Calculated properties

Task: estimate the DFT-HSE06 result for a Zn–Ga defect pair (Zn_Ga–Ga_i) in wurtzite gallium mononitride (remark: Zn_Ga–Ga_i(+2) has rearranged away from the named sites).
Answer: net spin moment (charge +2) 0 μB

Task: estimate the DFT-HSE06 result for a vacancy of O next to a vacancy of O in Si2N2O in Cmc21.
Answer: net spin moment (charge +2) 0 μB, net spin moment (charge 0) 0 μB, net spin moment (charge -1) 1 μB and net spin moment (charge -2) 0 μB

Q: What does DFT-HSE06 give for C on Al's site next to a vacancy of O in α-Al2O3 in R-3c (remark: a lower state of C_Al–v_O(+4) may be missing; C_Al–v_O(+4) may not be converged; C_Al–v_O can rearrange into a lower defect)?
A: The net spin moment (charge +4) is 1 μB.

Q: What does DFT-HSE06 give for a vacancy–H defect pair (V_Ge–H_i) in hexagonal germanium(IV) oxide (remark: v_Ge–H_i(+1) can rearrange into a lower defect; v_Ge–H_i can rearrange into a lower defect)?
A: The net spin moment (charge +1) is 0 μB.

Q: What does DFT-HSE06 give for an Au–Te defect pair (Au_Si–Te_Si) in diamond cubic elemental silicon?
A: The net spin moment (charge 0) is 1 μB and the net spin moment (charge -1) is 0 μB.

Q: What does DFT-HSE06 give for a W–vacancy defect pair (W_Hf–V_Hf) in ordered Hf0.5Zr0.5O2 in Pc, No. 7 (ordered arrangement of the alloy atoms) (remark: some electrons of W_Hf–v_Hf(-7) may be the host's own; W_Hf–v_Hf(-7) may not be converged; W_Hf–v_Hf can rearrange into a lower defect; a level of W_Hf–v_Hf may be missing)?
A: The net spin moment (charge -7) is 1 μB.

Q: What does DFT-HSE06 give for a vacancy–H defect pair (V_La–H_i) in A-type lanthanum sesquioxide?
A: The net spin moment (charge -2) is 0 μB and the net spin moment (charge -4) is 0 μB.

Task: estimate the DFT-HSE06 result for F on O's site next to N on O's site in rutile SnO2 in P42/mnm (remark: F_O–N_O(+5) may not be converged; the host may rearrange around F_O–N_O(+5)).
Answer: net spin moment (charge +5) 1 μB

Task: estimate the DFT-HSE06 result for Zn-site Cu in B4 zinc monoxide.
Answer: net spin moment (charge +1) 2 μB and net spin moment (charge 0) 1 μB

Q: What does DFT-HSE06 give for a C–H defect pair (C_B–H_i) in hexagonal boron nitride?
A: The net spin moment (charge +2) is 0 μB and the net spin moment (charge 0) is 0 μB.

Task: estimate the DFT-HSE06 result for a P–Y defect pair (P_Si–Y_Hf) in zircon-type hafnium(IV) silicate (remark: some electrons of P_Si–Y_Hf(-4) may be the host's own; P_Si–Y_Hf(-4) may not be converged).
Answer: net spin moment (charge -4) 0 μB

Q: What does DFT-HSE06 give for Li on Zn's site next to a vacancy of In in InGaZnO4 in P2/m (an ordered alloy) (remark: Li_Zn–v_In can rearrange into a lower defect)?
A: The net spin moment (charge -3) is 1 μB.

Q: What does DFT-HSE06 give for an Al–O defect pair (Al_Si–O_N) in β-trisilicon tetranitride?
A: The net spin moment (charge 0) is 0 μB.

Task: estimate the DFT-HSE06 result for a Cl–vacancy defect pair (Cl_C–V_C) in 4H-carborundum (remark: Cl_C–v_C(-1) has rearranged away from the named sites).
Answer: net spin moment (charge -1) 0 μB

Task: estimate the DFT-HSE06 result for a Sn–vacancy defect pair (Sn_In–V_In) in bixbyite diindium trioxide in Ia-3, No. 206 (remark: the host may rearrange around Sn_In–v_In(+2)).
Answer: net spin moment (charge +2) 2 μB

Task: estimate the DFT-HSE06 result for Nb on Ti's site in anatase TiO2 in I41/amd.
Answer: net spin moment (charge +1) 0 μB